crystal; space group; case; functional; cubic forces at classical thermal displacements percent of harmonic; four phonon percent of heat carrying phonons scattering; tunnelling percent of conductivity
CrMgAgF₆; P3̄1c; 600 K; r2SCAN+U; 27; 26; 36
Sr₆InCrB₆O₁₈; R3̄; 300 K; r2SCAN+U; 13; 6; 14
Mo₃Ca₂O₈; P1̄; 300 K; r2SCAN+U; 17; 4; 4
ScCuSrSe₂S; Cmcm; 600 K; r2SCAN; 28; 18; 16
Hf₂RbBr₉; P2/c; 300 K; r2SCAN+rVV10; 19; 20; 36
Ca3PCl3; Pm-3m; at 600 K; r2SCAN+rVV10; 26; 38; 14
ScYLa₂S₆; P2₁/c; 600 K; r2SCAN; 26; 23; 34
SnCrPdO₆; P4₂nm; 600 K; r2SCAN; 19; 6; 9